DFT results

According to DFT-PBEsol, AlScO3 (Pnma, orthorhombic) has a unit-cell volume (20 atoms) of 208.1 Å³.
At the r2SCAN+rVV10 level, Ba2SmInTe5 (Cmc21) shows a unit-cell volume of 1318 Å³ and a number of atoms in the cell of 36.
At the DFT-PBEsol level, Zn5SnSi (P4/mmm, tetragonal) shows a unit-cell volume (7 atoms) of 119.7 Å³.
According to DFT (r2SCAN), full-Heusler Co2MnGe has a unit-cell volume of 183.7 Å³ and a number of formula units Z of 4.
According to DFT (LDA), In2ClBr (P4/mmm) has a unit-cell volume (4 atoms) of 106.0 Å³.
According to PET-OMat-S (machine-learned potential), Ta4N5 (I4/m) has a unit-cell volume of 203.3 Å³ and a number of atoms in the cell of 18.
At the r2SCAN+rVV10 level, K4Mn2OsAs4 (I-42m, tetragonal) shows a unit-cell volume (Z = 2) of 558.4 Å³ and a volume per atom of 25.38 Å³.
At the DFT (r2SCAN) level, Li4SnRuO6 (C2, monoclinic) shows a unit-cell volume of 229.4 Å³ and a number of atoms in the cell of 24.
At the r2SCAN+U level, Li2NiCl4 (Cmmm, orthorhombic) shows a unit-cell volume of 261.9 Å³, a number of formula units Z of 2 and a volume per atom of 18.71 Å³.
According to DFT (LDA), Cd2SeTe (P3m1, trigonal) has a unit-cell volume of 122.0 Å³ and a number of formula units Z of 1.
According to DFT (LDA), BaSrZr2O6 (P4/mmm) has a unit-cell volume (10 atoms) of 140.6 Å³.
At the DFT-PBEsol level, CoIn3 (P4_2/mnm, tetragonal) shows a unit-cell volume (Z = 4) of 321.0 Å³.
At the DFT (r2SCAN) level, HfNbGa2 (Amm2, orthorhombic) shows a unit-cell volume of 139.0 Å³ and a number of atoms in the cell of 8.
At the DFT (r2SCAN) level, Sc2Si (Cmcm) shows a unit-cell volume of 246.5 Å³ and a number of formula units Z of 4.
According to PBEsol+U, sinoite (Si2N2O) has a unit-cell volume (Z = 4) of 236.8 Å³.
At the DFT (r2SCAN) level, BaGaAlS4 (P4/nbm, tetragonal) shows a unit-cell volume of 363.5 Å³ and a number of atoms in the cell of 14.
According to r2SCAN+rVV10, Si6BiAs3 (P-3m1) has a unit-cell volume of 468.2 Å³, a number of atoms in the cell of 20 and a volume per atom of 23.41 Å³.
At the MEAM (force field) level, CoNi5 (P2/m, monoclinic) shows a unit-cell volume of 65.75 Å³, a number of atoms in the cell of 6 and a volume per atom of 10.96 Å³.
At the DFT (r2SCAN) level, Fr4HgP2 (R-3m) shows a unit-cell volume (hexagonal axes, 21 atoms) of 996.4 Å³ and a volume per atom of 47.45 Å³.
At the DFT (LDA) level, Bi4Te3Se3 (R-3m, rhombohedral) shows a unit-cell volume (hexagonal axes) of 909.7 Å³, a number of formula units Z of 3 and a volume per atom of 30.32 Å³.
At the DFT-PBEsol level, NbFeNi2 (I4/mmm, tetragonal) shows a unit-cell volume (8 atoms) of 96.07 Å³ and a volume per atom of 12.01 Å³.
According to DFT-PBEsol, Au4Si (C222_1, orthorhombic) has a unit-cell volume of 357.1 Å³ and a number of formula units Z of 4.
At the r2SCAN+rVV10 level, TlInO2Br2 (P2/c, monoclinic) shows a unit-cell volume of 264.4 Å³ and a number of formula units Z of 2.
At the DFT (r2SCAN) level, VTa2NbC4 (Cmmm, orthorhombic) shows a unit-cell volume of 170.6 Å³ and a number of formula units Z of 2.
According to DFT (r2SCAN), PdAuBi2 (P-3m1, trigonal) has a unit-cell volume (4 atoms) of 97.04 Å³.
According to DFT (r2SCAN), TiFeIrGa (F-43m, cubic) has a unit-cell volume (16 atoms) of 212.6 Å³.
According to r2SCAN+SOC, ZrMoN2 (P-6m2, hexagonal) has a unit-cell volume of 43.89 Å³ and a number of atoms in the cell of 4.
According to rigid-ion Morse (force field), SnGe2SiO8 (Immm, orthorhombic) has a unit-cell volume of 467.4 Å³ and a number of formula units Z of 4.
According to optB86b-vdW, rock-salt SnSb (Fm-3m) has a unit-cell volume of 232.9 Å³ and a number of atoms in the cell of 8.
According to DFT (r2SCAN), zincblende GaSb (F-43m, cubic) has a unit-cell volume of 230.9 Å³ and a number of formula units Z of 4.
At the DFT (r2SCAN) level, Ta7Ir6 (R-3m, rhombohedral) shows a unit-cell volume (hexagonal axes, 39 atoms) of 639.6 Å³ and a volume per atom of 16.40 Å³.
According to SevenNet-0 (machine-learned potential), SrIr2Ge2 (I4/mmm, tetragonal) has a unit-cell volume of 195.5 Å³ and a number of atoms in the cell of 10.